Simulation summary

## SnHgS2 [#156]
SCAN results
E_form: -0.32 eV atom⁻¹

## InCr2BS6 [#148]
r²SCAN+rVV10 results
E_form: -0.79 eV atom⁻¹

## Sc2InGaN4 [#10]
PBEsol results
E_form: -0.96 eV atom⁻¹

## HfTa2W8 [#12]
rev-vdW-DF2 results
remark: doubtful: it includes the strain energy of another functional's geometry
E_form: -0.04 eV atom⁻¹